Calculated properties

Compound	Symmetry	System	observed	Method	Remark	Result
CoPt₃	C2/m, no. 12	+1.2% biaxial strain in the (001) plane	unstrained CoPt3 (L1_2 ordered, Pm-3m): ordered moment 1.64 μB (for Co, bulk, chemically ordered, polarized neutron scattering)	PBEsol	-	density of states within about 0.2 eV of the Fermi energy 1.167 states/eV per atom; mean magnitude of the group velocity on the Fermi surface 3.340 10⁵ m/s; spin polarization near the Fermi level -30.14 %; largest local magnetic moment (spin contribution) 2.038 μB; energy difference ΔE with respect to the unstrained lattice 4.940 meV atom⁻¹; average in-plane normal stress (+ tensile, − compressive) 4.494 GPa
amorphous Hf89La11 oxynitride with 5% N	-	-	-	r2SCAN+rVV10	a learned potential made the glass; this method failed its lab check; its conductivities tend to be low	κAF(600 K) 0.960 W m⁻¹ K⁻¹
Sr₂Zn₃Al₅	Ibam, no. 72	-	-	r²SCAN	-	single-crystal elastic constant C11 99.1 GPa; single-crystal elastic constant C12 45.7 GPa; single-crystal elastic constant C13 46.3 GPa; single-crystal elastic constant C22 105 GPa; single-crystal elastic constant C23 26.5 GPa; single-crystal elastic constant C33 106 GPa
Cs2Li3GaSe4	Ibam	-	-	r2SCAN+rVV10	-	atomic volume 26.1 Å³/atom
Ca₂SiS₄	Fddd, no. 70	-	-	r2SCAN shifted to the HSE06 gap	-	n∞ 2.09; ε∞ 4.36; refractive index n (λ = 589 nm) 2.16; zero-frequency electronic birefringence Δn(0) 0.017; 589 nm birefringence 0.019; V-number 23
SrSnS₂	Pmn2₁, no. 31	119Sn Mössbauer spectrum	-	r2SCAN+rVV10	-	tin isomer shift referenced to SnO₂ or CaSnO₃ 3.77 mm/s; Sn quadrupole splitting -0.58 mm/s; EFG tensor eigenvalue Vzz for Sn 6.78 ×10²¹ V/m²; asymmetry parameter of the electric field gradient at Sn 0.43
YbMgAu	Pnma	-	-	r²SCAN	-	reflectance (λ = 450 nm) 67 %; reflectance (λ = 550 nm) 69 %; reflectance (λ = 633 nm) 66 %; reflectance (λ = 650 nm) 68 %
B3 BeS	-	(110) surface plane, top layer BeS, then BeS, from the bulk band edges	-	HSE06	-	conduction band minimum below the vacuum level 2.99 eV